compound	symmetry	method	remark	result
Cs2HgWCl6	R-3m	r2SCAN+U+rVV10	-	splitting between the top valence band and the next same-spin band 0.16 eV
largely disordered Al3Y on amorphous HfSiO4 with 4.5 O/nm² between them	-	DFT (r2SCAN)	a learned potential made the glass; this method failed its lab check	effective work function 3.662 eV